{"compound": "rhombohedral Nb8Fe15Ru", "space_group": "R-3m", "system": "double counting: fixed, bands: pbesol, kelvin: 600", "method": "PBEsol+DMFT at 600 K with a fixed double counting", "magnetic-ion share of the DMFT DOS at the gap edge where that share is smaller (0 if gapless or if a wide band sets the gap) [%]": 0.00}